We ran DFT (r2SCAN) on K2BaCr2O8 (space group R-3m) and found that its elastic constant (C11) is 66.2 GPa, its elastic constant (C12) is 33.0 GPa, its elastic constant (C13) is 28.3 GPa, its elastic constant (C33) is 78.2 GPa, its elastic constant (C44) is 23.2 GPa and its elastic constant (C14) is -2.3 GPa.
When yttrium metaborate (space group Ibam, no. 72) is calculated with DFT (r2SCAN), the elastic constant (C11) is 216 GPa, the elastic constant (C12) is 76.7 GPa, the elastic constant (C13) is 71.8 GPa, the elastic constant (C22) is 262 GPa, the elastic constant (C23) is 147 GPa and the elastic constant (C33) is 355 GPa.
We ran DFT (r2SCAN) on Mg₃Rh₃Ge (space group R3̄m, no. 166) and found that its elastic constant (C11) is 233 GPa, its elastic constant (C12) is 86.8 GPa, its elastic constant (C13) is 76.9 GPa, its elastic constant (C33) is 189 GPa, its elastic constant (C44) is 67.1 GPa and its elastic constant (C14) is -0.5 GPa.
We ran DFT (r2SCAN) on SrLa₂HfO₆ (space group R3, no. 146) and found that its elastic constant (C11) is 227 GPa, its elastic constant (C12) is 121 GPa, its elastic constant (C13) is 68.0 GPa, its elastic constant (C33) is 119 GPa, its elastic constant (C44) is 48.5 GPa and its elastic constant (C14) is 2.1 GPa.
We ran DFT (r2SCAN) on AgCuZrS₃ (space group Cmcm, no. 63) (remark: elastically unstable) and found that its elastic constant (C11) is 150 GPa, its elastic constant (C12) is 38.9 GPa, its elastic constant (C13) is 39.4 GPa, its elastic constant (C22) is 81.2 GPa, its elastic constant (C23) is 37.1 GPa and its elastic constant (C33) is 147 GPa.
When Cu2In2SeS3 (space group C2) is calculated with DFT (r2SCAN), the elastic constant (C46) is 0.8 GPa.
We ran DFT (r2SCAN) on Ti4NbB6 (space group Cmmm) and found that its elastic constant (C11) is 580 GPa, its elastic constant (C12) is 69.6 GPa, its elastic constant (C13) is 109 GPa, its elastic constant (C22) is 489 GPa, its elastic constant (C23) is 130 GPa and its elastic constant (C33) is 441 GPa.
We ran DFT (r2SCAN) on V2O5 (space group C2/m) and found that its elastic constant (C11) is 201 GPa, its elastic constant (C12) is 116 GPa, its elastic constant (C13) is 43.2 GPa, its elastic constant (C22) is 246 GPa, its elastic constant (C23) is 28.9 GPa and its elastic constant (C33) is 34.1 GPa.
We ran r2SCAN+rVV10 on Sc₃Bi₂Te (space group C2/m, no. 12) and found that its elastic constant (C11) is 116 GPa, its elastic constant (C12) is 35.4 GPa, its elastic constant (C13) is 48.1 GPa, its elastic constant (C22) is 117 GPa, its elastic constant (C23) is 48.3 GPa and its elastic constant (C33) is 103 GPa.
We ran DFT (r2SCAN) on Ca₂AuZnN (space group P2₁/m, no. 11) and found that its elastic constant (C11) is 93.4 GPa, its elastic constant (C12) is 51.9 GPa, its elastic constant (C13) is 47.0 GPa, its elastic constant (C22) is 95.9 GPa, its elastic constant (C23) is 43.1 GPa and its elastic constant (C33) is 88.3 GPa.
When Y₄PdAl₁₂ (space group Im3̄m, no. 229) is calculated with DFT (r2SCAN), the elastic constant (C11) is 173 GPa, the elastic constant (C12) is 45.1 GPa and the elastic constant (C44) is 69.1 GPa.
When Pd₈Pt₂Zn (space group C2/m, no. 12) is calculated with DFT (r2SCAN), the elastic constant (C11) is 277 GPa, the elastic constant (C12) is 172 GPa, the elastic constant (C13) is 130 GPa, the elastic constant (C22) is 239 GPa, the elastic constant (C23) is 177 GPa and the elastic constant (C33) is 278 GPa.
When barium germanate (space group C2/c, no. 15) is calculated with DFT (r2SCAN), the elastic constant (C46) is -3.7 GPa.
When AlSe₂ (space group C2/m, no. 12) is calculated with r2SCAN+rVV10 (remark: elastically unstable), the elastic constant (C44) is 3.3 GPa, the elastic constant (C55) is 19.2 GPa, the elastic constant (C66) is 3.2 GPa, the elastic constant (C15) is 0.6 GPa, the elastic constant (C25) is -1.6 GPa and the elastic constant (C35) is 8.2 GPa.
We ran r2SCAN+rVV10 on C₉H₁₀EuNO₁₂ (space group P1̄, no. 2) and found that its elastic constant (C44) is 19.4 GPa, its elastic constant (C55) is 17.1 GPa, its elastic constant (C66) is 8.9 GPa, its elastic constant (C14) is 6.7 GPa, its elastic constant (C15) is 1.1 GPa and its elastic constant (C16) is 4.6 GPa.
When Mo₂RhPt₆ (space group C2/m, no. 12) is calculated with DFT (r2SCAN), the elastic constant (C11) is 441 GPa, the elastic constant (C12) is 232 GPa, the elastic constant (C13) is 193 GPa, the elastic constant (C22) is 416 GPa, the elastic constant (C23) is 215 GPa and the elastic constant (C33) is 435 GPa.
We ran DFT (r2SCAN) on Sr₂Pt₄Ge₃Si (space group P4̄m2, no. 115) and found that its elastic constant (C11) is 174 GPa, its elastic constant (C12) is 56.2 GPa, its elastic constant (C13) is 98.1 GPa, its elastic constant (C33) is 160 GPa, its elastic constant (C44) is 46.2 GPa and its elastic constant (C66) is 10.1 GPa.
We ran r2SCAN+U and HSE06 on NiS₃O₉ (space group Cc, no. 9) and found that its elastic constant (C11) is 44.0 GPa, its elastic constant (C12) is 20.1 GPa, its elastic constant (C13) is 17.3 GPa, its elastic constant (C22) is 47.8 GPa, its elastic constant (C23) is 19.6 GPa and its elastic constant (C33) is 71.7 GPa.
We ran DFT (r2SCAN) on ZnInON (space group Pca21) and found that its elastic constant (C11) is 202 GPa, its elastic constant (C12) is 119 GPa, its elastic constant (C13) is 92.3 GPa, its elastic constant (C22) is 217 GPa, its elastic constant (C23) is 101 GPa and its elastic constant (C33) is 198 GPa.
We ran DFT (r2SCAN) on Rh₂CuB (space group Cmcm, no. 63) and found that its elastic constant (C44) is 103 GPa, its elastic constant (C55) is 77.1 GPa and its elastic constant (C66) is 112 GPa.
When C₂₆H₃₂N₂ (space group P1̄, no. 2) is calculated with r2SCAN+rVV10, the elastic constant (C45) is -0.8 GPa, the elastic constant (C46) is -0.3 GPa and the elastic constant (C56) is 0.2 GPa.
When KSb (space group P2₁/c, no. 14) is calculated with r2SCAN+rVV10, the elastic constant (C46) is -1.3 GPa.
We ran r2SCAN+rVV10 on C₁₈H₁₅FO (space group Pc, no. 7) and found that its elastic constant (C44) is 7.0 GPa, its elastic constant (C55) is 7.1 GPa, its elastic constant (C66) is 7.1 GPa, its elastic constant (C15) is -2.4 GPa, its elastic constant (C25) is -1.3 GPa and its elastic constant (C35) is -4.9 GPa.
We ran DFT (r2SCAN) on silver antimony sulfide (space group Pnma, no. 62) and found that its elastic constant (C11) is 52.2 GPa, its elastic constant (C12) is 19.3 GPa, its elastic constant (C13) is 25.7 GPa, its elastic constant (C22) is 75.5 GPa, its elastic constant (C23) is 31.1 GPa and its elastic constant (C33) is 64.4 GPa.
When Sc₂TiZnC (space group P4/mmm, no. 123) is calculated with DFT (r2SCAN), the elastic constant (C11) is 247 GPa, the elastic constant (C12) is 29.4 GPa, the elastic constant (C13) is 54.7 GPa, the elastic constant (C33) is 273 GPa, the elastic constant (C44) is 88.6 GPa and the elastic constant (C66) is 76.3 GPa.
We ran DFT (r2SCAN) on Y2Pd3Ge2 (space group C2/m) and found that its elastic constant (C44) is 57.6 GPa, its elastic constant (C55) is 35.1 GPa, its elastic constant (C66) is 56.7 GPa, its elastic constant (C15) is -3.1 GPa, its elastic constant (C25) is -10.8 GPa and its elastic constant (C35) is 15.6 GPa.
We ran r2SCAN+rVV10 on C12H10CoN2O6 (space group C2/c) and found that its elastic constant (C46) is 1.4 GPa.
We ran r2SCAN+U on BiMn₂O₂(PO₄) (space group Pnma, no. 62) and found that its elastic constant (C11) is 107 GPa, its elastic constant (C12) is 49.0 GPa, its elastic constant (C13) is 65.6 GPa, its elastic constant (C22) is 226 GPa, its elastic constant (C23) is 78.8 GPa and its elastic constant (C33) is 167 GPa.
We ran r2SCAN+U on CsFeP2O7 (space group P21/c) and found that its elastic constant (C46) is -1.1 GPa.
We ran r2SCAN+U on MgMnP₄O₁₂ (space group C2/c, no. 15) and found that its elastic constant (C46) is -6.5 GPa.
When Sn(PF6)F (space group P1) is calculated with r2SCAN+rVV10, the elastic constant (C44) is 21.2 GPa, the elastic constant (C55) is 14.5 GPa, the elastic constant (C66) is 12.7 GPa, the elastic constant (C14) is -0.9 GPa, the elastic constant (C15) is 6.0 GPa and the elastic constant (C16) is -3.1 GPa.
We ran DFT (r2SCAN) on MnGe (space group P6/mmm) and found that its elastic constant (C11) is 276 GPa, its elastic constant (C12) is 87.3 GPa, its elastic constant (C13) is 48.3 GPa, its elastic constant (C33) is 238 GPa and its elastic constant (C44) is 67.2 GPa.